Computed values

Calculations on Ga$_7$BN$_8$ [Pm, #6] with PBEsol yield a conventional cell volume of 168.7 Å³ and a number of formula units Z of 1.

With r2SCAN+rVV10, we obtain for Sr3Bi2Te2S4 [R-3m] a conventional cell volume (hexagonal axes, 33 atoms) of 972.5 Å³.